Computed values

HoMo6Se8 (R-3) / r2SCAN / occupation n_5d per Ho atom 1.7 / occupation n_4d per Mo atom 5.2 / mean energy of the filled molybdenum 4d states measured from the Fermi level -2.46 eV / occupation n_4p per Se atom 4.4 / mean energy of the filled selenium 4p states measured from the Fermi level -3.59 eV
Mn4SiO7 (P63) / r²SCAN+U / electron DOS mass m<sub>de</sub> 21 m0 / effective conduction band density of states (300 K) 2.4e+21 per cm³ / energy difference from the first conduction band to the next with the same spin 0.00 eV / hole effective mass 6.7 m0 / effective hole mass for density of states calculations 14 m0 / effective density of states in the valence band at 300 K 1.3e+21 per cm³
SnGeSi2O8 (P2/m) / PBEsol / hole effective mass (harmonic mean over directions) 1.306 m0 / VRH shear modulus G 145.7 GPa / E<sub>Hill</sub> 366.3 GPa / VRH Poisson's ratio 0.257 / longitudinal acoustic velocity (polycrystalline average) 8.919 km/s
Sr<sub>2</sub>Ni<sub>2</sub>In<sub>3</sub> (C2/m, no. 12) / r2SCAN / mean atomic volume 24 Å³ per atom